| Formula | Symmetry | System | Method | Result |
|---|---|---|---|---|
| BaCoWO6 | C2, monoclinic | - | r²SCAN+U | number of 5p electrons per barium atom in filled states 5.9; band center ε_5p − E_VBM of occupied Ba states -10.12 eV; number of 3d electrons per cobalt atom in filled states 6.9; band center ε_3d − E_VBM of occupied Co states -3.22 eV; number of 5d electrons per tungsten atom in filled states 2.9; band center ε_5d − E_VBM of occupied W states -4.13 eV |
| La3Ni2PtSn3 | P-62m, hexagonal | - | r2SCAN | rigidity modulus 46.3 GPa; tensile modulus 119 GPa; Poisson coefficient 0.28; D_calc 8.78 g/cm³; hydrostatic bulk modulus 89.3 GPa; universal anisotropy index A^U 0.20 |
| (20-1) GeSi4C5 surface | P2_1, monoclinic | - | r2SCAN | surface ionization potential 5.57 eV |
| CrVMoO7 | P-1, triclinic | - | r²SCAN+U | bulk modulus B 87 GPa |
| K3NaZr2Te6 | C2/m, monoclinic | - | r²SCAN+rVV10 | EFG Vzz (Na) -0.111 ×10²¹ V/m²; asymmetry parameter of the electric field gradient at Na 0.13; magnitude of CQ(Na) 0.279 MHz; highest nuclear quadrupole resonance frequency of sodium 0.140 MHz; EFG Vzz (Zr) -0.86 ×10²¹ V/m²; asymmetry parameter of the electric field gradient at Zr 0.40 |
| C6H12N2PdS4 | P-1, triclinic | - | HSE06+BSE | EX (lowest bright state) 2.404 eV |
| Cs3BiCl6 | C2/c | - | r²SCAN+rVV10 | DOS effective mass md* of the conduction band 1.4 m_0; electron effective density of states (Nc) at 300 K 4.1e+19 per cm³; ΔE to next CB 0.08 eV; hole effective mass 5.5 m_0; hole density-of-states effective mass 6.8 m_0; valence-band effective DOS at 300 K 4.5e+20 per cm³ |
| CoPdSn2 | P-3m1, trigonal | - | r2SCAN | D_calc 9.097 g/cm³; mean nearest-neighbour distance 2.616 Å; unit-cell parameter a 3.959 Å; c lattice constant 5.416 Å; avg. NN distance at the Pd site (8 neighbors) 2.728 Å |
| CaCuSn2 | P2_1/m, monoclinic | - | r2SCAN | N(EF) including spin-orbit coupling 0.26 per eV per atom |
| Li3PmBi2 | P-3m1, trigonal | - | r2SCAN | mean atoms-in-molecules (AIM) basin volume for Li 4.0 Å3; mean atoms-in-molecules (AIM) basin volume for Pm 22.5 Å3; mean atoms-in-molecules (AIM) basin volume for Bi 53.2 Å3 |
| wurtzite-derived Mg2SbN3 | Cmc21 | (110) surface, 15.4 Å film | PBEsol | calculated energy band gap 1.20 eV |
| YSc2GaC | P4/mmm, tetragonal | same cell size and shape as YSc2AlC | WC | density of states within about 0.2 eV of the Fermi energy 0.263 states/eV per atom |